First-principles data

r2SCAN meta-GGA predicts that Al3Co3Mn (R-3m) has a bulk elastic modulus of 153 GPa. r2SCAN meta-GGA predicts that SnTiO4 (Cm) has an average LO phonon energy of 77 meV. r2SCAN meta-GGA gives a-Co65B29Nb6 (remark: a learned potential made the glass) a gravimetric density of 8.151 g/cm³ and an energy of formation of -0.062 eV/atom. DFT-LDA predicts that Ga8RuU2 (P4/mmm) (uniaxially strained by +1.6% along [001]) (remark: not the ground state) has a near-Fermi-level density of states (DOS, window half-width ≈ 0.4 eV) of 1.218 states/eV per atom and a spin polarisation of the electronic states near the Fermi level of 25.06 %. r2SCAN meta-GGA gives CoTi4 (I4/m) a single-crystal elastic constant C16 of 22.6 GPa. Experimentally, Al2O3 (sapphire, R-3c) has a defect level above the valence band of 0.7 eV (single crystal, for Mg, 220 to 300 K, acceptor, thermal energy to free trapped hole, compensated crystals after UV excitation, thermal recombination kinetics). PBE0 gives Mg on the Al site in α-Al2O3 (R-3c) a trap level Et − Ev (+1/0) of 0.66 eV and a trap level Et − Ev (0/-1) of 1.06 eV. r²SCAN+rVV10 gives AlCuP2S6 (R3) (temp. 600 K) a lattice component of thermal conductivity (κl) of 2.3 W/m·K, an isotopically pure κph of 2.4 W/m·K, a lattice thermal conductivity κL for 100 nm grains of 1.7 W/m·K, a thermal diffusivity of the lattice of 1.2 mm²/s, an isochoric volumetric heat capacity of 2.00 MJ/(m³ K) and an anharmonic linewidth/frequency (heat-capacity-weighted, %) of 4.7. HSE06 hybrid DFT predicts that CdZrSi2O7 (C2) (-1.5% uniaxial strain along [100]) has a cell volume per atom of 12.3 Å^3/atom. r²SCAN+rVV10 predicts that beta-TcCl3 has a Curie–Weiss temperature of 489 K. r²SCAN with HSE06 band edges predicts that a N vacancy in MgCa4Si2N6 (Fddd) (crystallographic site 16f, atomic coordinates (0.12, 0.49, 0.12)) has a no-phonon line energy for hole trapping by the defect in charge state 0 of 2.66 eV, a lattice relaxation energy for hole capture by the 0 charge state of 0.84 eV, an average phonon energy for hole capture in charge state 0 of 57 meV, a lower limit of the Huang-Rhys parameter for hole capture at q = 0 of 14.9, a classical activation barrier to radiationless hole capture at a centre of charge 0 of 0.98 eV and an emission maximum assuming radiative hole capture by a center of charge 0 of 1.82 eV. r2SCAN meta-GGA gives Mg12Ba (I4/mmm) an avg. Bader vol. (Ba) of 31.4 Å³ and an avg. Bader vol. (Mg) of 20.5 Å³. r2SCAN meta-GGA gives CoAcH6 (R-3m) a formation energy of -0.49 eV/atom. r²SCAN+D3(BJ) gives an isolated sheet of Ga2TeSe a conduction band minimum below the vacuum level of 3.81 eV. r²SCAN + spin-orbit coupling predicts that InCl4 (C2/m) has a hole-band spin splitting of 0.00 meV, a k-linear spin-splitting coefficient of the valence band of 0.00 eV Å, an energy separation of the spin-split conduction bands of 0.00 meV and a conduction-band spin-splitting coefficient α of 0.00 eV Å. r2SCAN meta-GGA gives Pt2LaCaP2 (P-3m1) a bulk elastic modulus of 108 GPa. r²SCAN with HSE06 band edges gives O vacancy in Na14Cd2O9 (P-3) (site 1a at 0 0 0, in the growth that favours it most) (remark: further charges may be stable) a formation energy (charge +2, Fermi level at VBM) of -2.11 eV, a formation energy (charge +1, Fermi level at VBM) of -0.61 eV and a formation energy (charge 0, Fermi level at VBM) of 1.90 eV. r²SCAN with HSE06 band edges predicts that Ge on the Ga site in Ga2ZnGeN4 (I-42m) (reservoirs: phases into which the host would decompose) (remark: further charges may be stable) has a formation energy (charge +1, Fermi level at VBM) of -1.65 eV and a formation energy (charge 0, Fermi level at VBM) of 1.31 eV. PBEsol+DMFT gives the (10-11) surface of AlB2-type TiB2 (P6/mmm) (6.1 Å film) a maximum PM-phase persistent d-shell moment of 0.111 μ_B, a largest unscreened (instantaneous) d-shell local moment of 1.542 μ_B and a quasiparticle mass enhancement factor m*/mb of 1.098. r2SCAN meta-GGA gives Zr9W4B (P63/mmc) a minimum Zr–B interatomic distance of 2.57 Å, a distance between nearest tungsten atoms of 2.70 Å and a minimum Zr–W interatomic distance of 2.92 Å. HSE06 hybrid DFT predicts that Ta vacancy in wolframite InTaO4 (P2/c) has a trap level Et − Ev (+3/+2) of 0.71 eV, a trap depth Ec − Et (+3/+2) of 4.59 eV, a trap level Et − Ev (0/-1) of 2.22 eV, a trap depth Ec − Et (0/-1) of 3.08 eV, a trap level Et − Ev (-1/-2) of 2.73 eV and a trap depth Ec − Et (-1/-2) of 2.57 eV. r2SCAN meta-GGA predicts that GaRhMnNb (F-43m) has a TN of 426 K, a T_MFA of 613 K, a Curie–Weiss temperature of -510 K, an energy span of the magnon dispersion of 147 meV, a spin-wave velocity vsw (maximum) of 56 km/s and a lowest magnon velocity of 43 km/s. TASK predicts that wurtzite-stannite CdCu2GeS4 has a computed TASK lowest direct band gap minus fundamental band gap of 0.00 eV. r2SCAN meta-GGA gives Al5Sr5Ge (P-6m2) a R at λ = 450 nm of 51 %, a R at λ = 550 nm of 54 %, a R at λ = 633 nm of 54 % and a R at λ = 650 nm of 54 %. r²SCAN with HSE06 band edges predicts that Hf on the Pr site in Pr2(HPO3)3·H2O (P21/c) (4e Wyckoff site, (x, y, z) = (0.09, 0.21, 0.46)) has a no-phonon line energy for hole trapping by the defect in charge state -3 of 5.73 eV, a lattice relaxation energy for hole capture by the -3 charge state of 1.33 eV, an average phonon energy for hole capture in charge state -3 of 91 meV, a classical activation barrier to radiationless hole capture at a centre of charge -3 of 3.63 eV, an emission maximum assuming radiative hole capture by a center of charge -3 of 4.40 eV and a full width at half maximum of the emission band at 300 K for hole capture at charge -3 of 0.84 eV.